ThCr2Si2-type SrPd2Sb2 / r2SCAN meta-GGA / colour parameter L*: 72 / redness (a*): 3 / colour coordinate b*: -1 / C* (CIELAB color): 3
CaO2 (space group Immm), at 300 K / r2SCAN meta-GGA / percentage ratio of third-order to harmonic forces under classical thermal sampling: 23 / four-phonon percentage of the total scattering rate of heat-carrying phonons: 20 / coherences' conductivity κC as a percentage of total lattice thermal conductivity: 2
monoclinic Sc6As2PS3 (space group C2/m) / r2SCAN meta-GGA / number of electrons in occupied 3p states per P atom: 4.1 / P 3p-band center vs. EF (occupied states): -3.61 eV / number of electrons in occupied 3p states per S atom: 4.8 / S 3p-band center vs. EF (occupied states): -5.33 eV
rhombohedral GeSc2Te4 (space group R-3m), (0001) in-plane biaxial strain of +1% / r2SCAN+rVV10 (remark: without LO-TO splitting) / highest Γ-point phonon frequency: 244 1/cm
orthorhombic Y5Pd6 (space group Cmmm) / r2SCAN meta-GGA / electronic DOS at the Fermi energy: 0.63 per eV per atom
MgGaCrO4 (space group P4122) / r2SCAN+U / maximum sphere-projected spin moment: 2.45 μB / ΔE (lowest non-altermagnetic order minus lowest altermagnetic order): -0.4 meV per magnetic atom
monoclinic CaNbF6 (space group C2) / r2SCAN meta-GGA / number of electrons in occupied 4d states per Nb atom: 2.5 / mean energy of the filled niobium 4d states measured from the valence band edge: -5.76 eV / number of electrons in occupied 2p states per F atom: 5.6 / mean energy of the filled fluorine 2p states measured from the valence band edge: -6.61 eV
MgSn2Se4 (space group C2) / r2SCAN+rVV10 / V/N: 29 A^3/atom
tetragonal Ru2PtNiAl4 (space group P4/mmm), (110) surface, 6.4 Å thick film / r2SCAN+rVV10 / N(E) within ~0.2 eV of EF: 0.406 states/eV per atom
Cs4Rb3NaBr8 (space group R-3m) / r2SCAN+rVV10 / valence-band separation Ev1 − Ev2: 0.00 eV
zinc-blende SiGe (space group F-43m), As on Si's site next to interstitial H, an ordered alloy / HSE06 hybrid DFT (remark: As_Si–H_i can rearrange into a lower defect) / metastable charge-state transition level (+1/+2) referenced to the VBM: 0.40 eV / metastable charge-state transition level (+1/+2) under the CBM: 0.70 eV
orthorhombic ScCdGaAl (space group Pmmm), at the lattice parameters of ScZnGaAl / r2SCAN meta-GGA / lowest Γ-point phonon frequency excluding acoustic modes (imaginary reported as negative): 129.8 1/cm
orthorhombic La2NiIr (space group Amm2) / r2SCAN meta-GGA / EFG tensor eigenvalue Vzz for Ni: 4.25 ×10²¹ V/m² / Ni quadrupolar asymmetry parameter ηQ: 0.17 / magnitude of CQ(Ni): 16.7 MHz / highest-frequency Ni NQR line: 8.37 MHz
orthorhombic CoAgCu2 (space group Pmm2) / HSE03 / magnetic moment per atom: 0.5 μ_B/atom
triclinic C8H5Mn2NO8 (space group P-1) / r2SCAN+rVV10 / DOS effective mass md* of the conduction band: 12 m0 / effective density of states in the conduction band at 300 K: 1e+21 cm⁻³ / gap to the next-higher conduction band in the same spin channel: 0.06 eV / valence-band density-of-states effective mass: 18 m0 / valence-band effective DOS at 300 K: 1.9e+21 cm⁻³ / energy separation to the next valence band of the same spin: 0.28 eV
monoclinic vanadium trifluoride oxide (space group P2_1/c) / r2SCAN+rVV10 / electron effective mass along [010]: 4.4 m0 / electron effective mass at 2° from the a axis: 16 m0